DFT results

PET-OMAD-S (machine-learned potential) predicts that intermetallic MgNbPd6 in P4/mmm, #123 has a softest optical mode frequency at q = 0 (negative if unstable) of 108.2 cm⁻¹. r²SCAN+rVV10 gives K5SiP3 in Pnma an average Bader volume of K of 23.3 Å^3, an average Bader volume of Si of 13.3 Å^3 and an average Bader volume of P of 45.2 Å^3. DFT (r2SCAN) gives the platinum zirconium germanide Pt2ZrGe in Cmcm, #63 a heat of formation of -0.95 eV atom⁻¹. AM05 predicts that the indium germanide InGe in P4/mmm, #123 has a softest optical mode frequency at q = 0 (negative if unstable) of 68.91 cm⁻¹. hybrid DFT (HSE06) gives a disordered solid solution of Sc0.375Y0.625VO4 in I41/amd, #141 a conduction band edge near k = (0, 0, 0.19) relative to the VBM of 4.49 eV. HSE06 + SOC predicts that electron transport in Be2GeSiN4 in I-4, #82 has a thermopower at 600 K for a doping level of 1e+18 cm⁻³ of -538 uV/K, a thermopower at 600 K for a doping level of 1e+19 cm⁻³ of -342 uV/K, a thermopower at 600 K for a doping level of 1e+20 cm⁻³ of -166 uV/K and a thermopower at 600 K for a doping level of 1e+21 cm⁻³ of -50 uV/K. r²SCAN+rVV10 gives Ca5Ge2Sb2 in Cmce, #64 a 5p orbital population per Sb atom (occupied states) of 4.8 and an occupied Sb 5p band centre relative to E_F of -1.59 eV. DFT (r2SCAN) predicts that the copper cobalt selenide CuCoSe4 in P21/c, #14 has an average Bader charge of Cu of 0.52 e, an average Bader charge of Co of 0.57 e and an average Bader charge of Se of -0.27 e.